Computed values

DFT (PBEsol) gives a scandium dopant on a neptunium site (Sc_Np) in a sheet of NpSeO5 (1 in 4) a distance between the outermost atomic planes of 3.385 angstrom, an average of the 2 shortest interatomic distances from the doping site of 2.058 angstrom and a relative change in area per atom of 16.98 %.